| formula | symmetry | functional | remark | result |
|---|---|---|---|---|
| TaPt2Al5 | Fmmm, orthorhombic | MS0 | - | unit cell volume (32 atoms) 480.5 Å³ |
| BaTiPt | P4/nmm | PET-MAD-S 1.6 (machine-learned potential) | - | volume of the unit cell (6 atoms) 159.8 Å³ |
| In2Al2PAs3 | P3m1, trigonal | MACE-MPA-0 (machine-learned potential) | - | cell volume 204.4 Å³; number of formula units Z 1 |
| Nb2SnS2Se4 | P3m1 | r2SCAN+D3(BJ) | - | unit cell volume 201.3 Å³; number of atoms in the cell 9; volume per atom 22.37 Å³ |
| SnSi2Ge3 | P3m1, trigonal | revPBE | - | cell volume 153.0 Å³; number of atoms in the cell 6 |
| Fe2Co3NiAl2 | Pn-3m, cubic | r2SCAN | - | volume of the conventional unit cell 185.0 Å³; number of atoms in the cell 16; volume per atom 11.56 Å³ |
| rock salt MgS | Fm-3m, cubic | PBEsol | - | volume of the unit cell (8 atoms) 138.9 Å³ |
| SbNiO3 | Pnma, orthorhombic | PET-OMat-S (machine-learned potential) | not the ground state | conventional cell volume (20 atoms) 229.1 Å³ |
| GaMo4Se4S4 | F-43m, cubic | r2SCAN | - | cell volume V (Z = 4) 1034 Å³ |
| orthorhombic perovskite NaMgF3 | - | r2SCAN | - | cell volume V 222.4 Å³; number of formula units Z 4 |
| CaGe2 | P-3m1, trigonal | MACE-MPA-0 (machine-learned potential) | - | volume of the conventional unit cell (3 atoms) 69.93 Å³ |
| strontium vanadate fluorapatite (Sr5V3O12F) | - | r2SCAN | - | unit cell volume 644.7 Å³; number of atoms in the cell 42; volume per atom 15.35 Å³ |
| SrNi2B2C | I4/mmm, tetragonal | r2SCAN | - | unit cell volume 138.6 Å³; number of formula units Z 2 |
| SrPd3O6 | Cmmm, orthorhombic | r2SCAN | - | unit cell volume (Z = 2) 242.4 Å³; volume per atom 12.12 Å³ |
| Ag2SrGeCl6 | R3, rhombohedral | r2SCAN | - | unit cell volume (hexagonal axes) 796.8 Å³; number of formula units Z 3; volume per atom 26.56 Å³ |
| CoPt | Pm-3m, cubic | PBE | - | unit-cell volume (2 atoms) 27.56 Å³ |
| Cs7CuPt4Br8Cl16 | Cm, monoclinic | HSEsol | - | unit-cell volume 2321 Å³; number of formula units Z 2 |
| Al4Sb3P | P-43m, cubic | PET-OMat-S (machine-learned potential) | - | cell volume V 220.9 Å³; number of atoms in the cell 8 |
| K2Ga2O(BO3)2 | P321 | r2SCAN+rVV10 | - | unit cell volume 545.6 Å³; number of formula units Z 3 |
| Ca3Ni6Sb4As2 | Immm, orthorhombic | r2SCAN | - | conventional cell volume 565.2 Å³; number of atoms in the cell 30 |
| C6H8N2O4 | P21/c | rVV10 | - | unit cell volume 390.5 Å³; number of atoms in the cell 40 |
| ScTa | P4/mmm | PBEsol | - | volume of the unit cell (Z = 1) 38.92 Å³; volume per atom 19.46 Å³ |
| Ac2AsTe | R-3m | PBEsol | - | cell volume V (hexagonal axes) 407.8 Å³; number of formula units Z 3 |
| filled skutterudite LaRu4Sb12 | - | BLYP | - | volume of the unit cell 884.3 Å³; number of formula units Z 2 |